First-principles data

Formula & Space group & Method & Reflectance (λ = 450 nm) [%] & Reflectance (λ = 550 nm) [%] & Reflectance (λ = 633 nm) [%] & Reflectance (λ = 650 nm) [%] \\
\hline
rhombohedral Ga2Zn15Ca2 & #166 & r2SCAN & 73 & 71 & 68 & 68 \\